Crystal  Symmetry  Theory  Remark  Total magnetic moment [μB per formula unit]
CrZrN2  P-6m2, #187  PBE  doubtful; another spin order may be lower  2.11
Ti2Ge  I4/mcm, #140  r2SCAN  -  0.00
NiNa2RbF6  P-1, #2  r²SCAN+U  the magnetic order is undecided  1.0
Al2BeGeN4  Pc, #7  r2SCAN  -  0.00
Cu2Sb-type ZnMnSb  -  PBE  -  2.47
Sn2Ag2Te3  P21/c, #14  r²SCAN+rVV10  -  0.00
BaNiNpO6  C2  r²SCAN+U  -  0.00
AmO2H2Cl  P21/m, #11  r2SCAN  -  0.00
MgPd2Ga  I4/mmm  r2SCAN  -  0.00
Cs3KNa8B4O12  Pmm2, #25  r2SCAN  -  0.00
Ga3Cu2Nb2  Cmcm, #63  r2SCAN  -  0.00
K2CaCdP2  Ibam  r2SCAN  -  0.00
Ta3Hf2Ge3C  P63/mcm, #193  r2SCAN  -  0.00
MnAg2GeO5  P4/nmm, #129  PBE+U  another spin order may be lower  3.01
PbRh3CsS2  R-3m, #166  r2SCAN  -  0.00
YTiGe  I4/mmm  r2SCAN  -  1.82
CuO  P2/m  r²SCAN+U  -  0.00
ZnMn  Pm-3m, #221  PBEsol  other calculations of this phase find no net moment  2.80
FeCl2F6  R-3  r²SCAN+D3(BJ)  another spin order may be lower  2.00
Hf3TaRu4  Im-3m  r2SCAN  -  0.00
silver tetrafluoroaurate (AgAuF4)  I4/mcm, #140  vdW-DF3-opt2  -  0.00
Au2Ni  C2/m, #12  HSE06  another spin order may be lower  0.92
Pd3CoIr4Sr8  R3m, #160  rMGGAC  another spin order may be lower  2.40
SnCo2BaN2  P21/c, #14  r2SCAN  -  0.00